According to DFT (PBE), Sc4FeCo3Rh4 intermetallic (P2/m) (remark: another spin order may be lower) has a total spin moment per formula unit of 5.36 μB.
At the DFT (r2SCAN) level, Ba5Al5Pb intermetallic (P-6m2) shows a magnetic moment of 0.00 μB per formula unit.
According to DFT (r2SCAN), YPdAu2 intermetallic (P4/mmm) has a magnetic moment of 0.00 μB/formula unit.
At the DFT (r2SCAN) level, Mn4N (tetramanganese nitride) (Pm-3m) shows a total magnetic moment of 10.87 μB/formula unit.
According to hybrid DFT (HSE06), ThTa2O7 (thorium tantalum oxide) (C2/m) has a magnetic moment per formula unit of 0.00 μB.
According to DFT (r2SCAN), Sb2O3 (antimony(III) oxide) (R-3c) has a magnetic moment of 0.00 μB/formula unit.
At the DFT (PBE) level, Sc2Ir5CoB2 (scandium iridium cobalt boride) (P4/mbm) shows a total magnetic moment of 2.93 μB/formula unit.
According to optB86b-vdW, Re2TeSe3 (P-1) has a total magnetic moment of 0.00 μB/formula unit.
At the HSEsol level, In2GeTe4 (I-4) shows a net moment per formula unit of 0.00 μB.
At the DFT (r2SCAN) level, In2Pa(PF6)F6 (R-3) shows a magnetic moment per formula unit of 0.00 μB.
According to DFT (r2SCAN), Ni3ScO3N (Pm-3m) has a net moment of 0.00 μB/formula unit.
At the r²SCAN+rVV10 level, Cd4Sb3As (Pc) shows a magnetic moment of 0.00 μB per formula unit.
At the DFT (PBE) level, B2 HfCo shows a net magnetic moment of 0.95 μB per formula unit.
At the DFT (PBE) level, Sr2ZrRuO6 (strontium zirconium ruthenium oxide) (I4/m) (remark: another spin order may be lower) shows a total spin moment of 2.01 μB/formula unit.
At the DFT (r2SCAN) level, K2GeSi (C2/c) shows a total spin moment of 0.00 μB/formula unit.
At the DFT (r2SCAN) level, OsIrAl2 intermetallic (Fm-3m) shows a magnetic moment of 0.00 μB/formula unit.
At the r²SCAN+rVV10 level, HgZn13Ga2Al2S16Cl8 (P-4) shows a magnetic moment of 0.00 μB per formula unit.
According to hybrid DFT (HSE06), Cr2TaNbC4 (chromium tantalum niobium carbide) (R-3m) (remark: another spin order may be lower) has a total magnetic moment per formula unit of 5.18 Bohr magnetons.
According to r²SCAN+D4, Ge4TeSe3 (P3m1) has a net magnetic moment of 0.00 μB per formula unit.
At the DFT (r2SCAN) level, V3Ru3Ir2 intermetallic (Cmmm) shows a magnetic moment per formula unit of 0.00 μB.
According to DFT (r2SCAN), Lu2CoSi4O12 (C2/m) (remark: another spin order may be lower) has a total spin moment per formula unit of 3.00 μB.
According to r²SCAN+U, NaNi3F12 (sodium nickel fluoride) (R-3) (remark: the magnetic order is undecided) has a net moment per formula unit of 3.00 μB.
According to DFT (r2SCAN), BaAs2 (barium arsenide) (Pc) has a total magnetic moment per formula unit of 0.00 Bohr magnetons.
At the r²SCAN+rVV10 level, HgHfO3 (mercury hafnium oxide) (R-3c) shows a magnetic moment of 0.00 μB/formula unit.
According to DFT (r2SCAN), Bi2CdSnO6 (bismuth cadmium tin oxide) (Pc) has a total magnetic moment of 0.00 μB/formula unit.
According to DFT (r2SCAN), Ta6W5Hg2 (I4/mmm) has a magnetic moment of 0.00 μB/formula unit.
According to DFT (PBEsol), antiperovskite Ho3SnC (remark: 4f moments left out) has a magnetic moment of 0.00 μB/formula unit.
According to DFT (r2SCAN), ZrGeO4 (zirconium germanate) (P-42_1m) has a net magnetic moment of 0.00 μB per formula unit.
At the r²SCAN+rVV10 level, MoReS3Se (P3m1) (remark: another spin order may be lower) shows a net magnetic moment of 0.84 μB per formula unit.
At the DFT (r2SCAN) level, ScTa2C3 (scandium tantalum carbide) (I4/mmm) shows a magnetic moment of 0.00 μB per formula unit.
According to DFT (PBE), Cs3FeBr5 (cesium iron bromide) (I4/mcm) has a magnetic moment per formula unit of 0.00 μB.
According to r²SCAN+rVV10, La2Ni2I (lanthanum nickel iodide) (P6_3/mmc) has a magnetic moment per formula unit of 0.00 μB.